## tetragonal CaPd₉Sn₂ (space group P4/mmm, no. 123)
r2SCAN results
spectral reflectance R(λ) at 450 nm: 60 %
spectral reflectance R(λ) at 550 nm: 61 %
spectral reflectance R(λ) at 633 nm: 64 %
spectral reflectance R(λ) at 650 nm: 64 %

## tetragonal Hf₂Rh₉Sn (space group P4/mmm, no. 123)
r2SCAN results
spectral reflectance R(λ) at 450 nm: 56 %
spectral reflectance R(λ) at 550 nm: 55 %
spectral reflectance R(λ) at 633 nm: 69 %
spectral reflectance R(λ) at 650 nm: 70 %

## triclinic C₆H₁₆CaN₁₄O₁₀ (space group P-1, no. 2)
r2SCAN+rVV10 results
average Bader charge of Ca: 1.68 e
average Bader charge of C: 1.33 e
average Bader charge of O: -1.25 e
average Bader charge of N: -0.52 e
average Bader charge of H: 0.63 e

## trigonal ZrCu₂P₂ (space group P-3m1, no. 164)
r2SCAN results
a-axis plasma energy: 2.5 eV
ħω_p,c: 3.2 eV

## cubic ZrIrCuIn (space group F-43m, no. 216)
vdW-DF-C09 results
atomic volume: 16.8 A^3/atom

## orthorhombic BaPd₂In₃ (space group Cmcm, no. 63)
r2SCAN results
a-axis plasma energy: 3.8 eV
plasma frequency along the b axis: 3.6 eV
ħω_p,c: 3.4 eV

## dwornikite (NiSO₄·H₂O)
r2SCAN results
formation enthalpy: -1.33 eV/atom

## chalcopyrite cadmium tin diphosphide
PBEsol results
atomic volume: 24.9 A^3/atom

## tetragonal Sc₂Pt₉Ni (space group P4/mmm, no. 123), Ta replacing Sc (Ta_Sc), 1 in every 4 substituted
vdW-DF2 results
D(E) averaged from about 0.4 eV below to about 0.4 eV above E_F: 0.928 states/eV per atom
electron spin polarization in an energy window around E_F: -9.98 %

## trigonal SrMg₂P₂ (space group P-3m1, no. 164), negative charge carriers (e⁻)
r2SCAN + spin-orbit coupling results
(PF/τ)_max (300 K): 16 ×10¹⁰ W/(m K² s)
(PF/τ)_max (600 K): 41 ×10¹⁰ W/(m K² s)
(PF/τ)_max (900 K): 69 ×10¹⁰ W/(m K² s)

## tetragonal LaPuO₂Te (space group I4mm, no. 107)
r2SCAN results
magnetization: 0.54 T

## rhombohedral sodium indate (NaInO₂) (space group R-3m, no. 166)
r2SCAN+D4 results
low-frequency dielectric constant: 9.5